First-principles data

Q: What does LDA give for B2 CoAl [Pm-3m]?
A: The unit cell volume (2 atoms) is 21.72 Å³.

Q: What does GGA-PBEsol give for HfSnSi2O8 [I-4m2]?
A: The unit cell volume (Z = 2) is 257.3 Å³ and the volume per atom is 10.72 Å³.